When Lu2Sc3AgSe8 in R3m is calculated with PBEsol, the unit cell volume (hexagonal axes, 42 atoms) is 1070 Å³.

We ran PBE on CdHgS2 in P-4m2 and found that its volume of the unit cell (4 atoms) is 107.4 Å³.

When Cs2BaI4 in C2/m is calculated with PBEsol, the unit cell volume is 704.3 Å³ and the number of atoms in the cell is 14.

We ran PBEsol on MgMn2HfO6 in R3 and found that its unit-cell volume (hexagonal axes) is 317.1 Å³, its number of atoms in the cell is 30 and its volume per atom is 10.57 Å³.

When Si2C3 in I-4m2 is calculated with GFN1-xTB (tight binding), the conventional cell volume is 200.4 Å³ and the number of formula units Z is 4.

We ran r2SCAN on CsGdAlCl7 in R-3 and found that its volume of the conventional unit cell (hexagonal axes, 60 atoms) is 2170 Å³.

When pyrite-type PtP2 is calculated with r2SCAN, the cell volume V is 187.7 Å³ and the number of formula units Z is 4.

We ran PBE+U on Li2Ag3FeF8 in R-3m and found that its unit cell volume (hexagonal axes, 42 atoms) is 578.3 Å³.

We ran PBEsol on TaSiC2 in Cm and found that its cell volume V (16 atoms) is 185.4 Å³ and its volume per atom is 11.59 Å³.

We ran HSE06 on La6LuScO2 in Fm-3m and found that its unit cell volume (Z = 4) is 1095 Å³.

When SrCaTi2O6 in Cmcm is calculated with r2SCAN, the unit cell volume is 462.4 Å³ and the number of atoms in the cell is 40.

We ran PET-MAD-S 1.6 (machine-learned potential) on rutile TiO2 and found that its unit cell volume is 62.41 Å³ and its number of formula units Z is 2.

When IrPO4 in I41md is calculated with r2SCAN, the conventional cell volume is 227.0 Å³ and the number of atoms in the cell is 24.

When HfWO5 in I4mm is calculated with PET-OMat-S (machine-learned potential), the unit cell volume (14 atoms) is 277.1 Å³.

We ran PBE on Mg3Hg in Pm-3m and found that its unit cell volume (4 atoms) is 89.24 Å³.

We ran r2SCAN on K3H3Br2ClI3 in P1 and found that its volume of the conventional unit cell (12 atoms) is 458.1 Å³.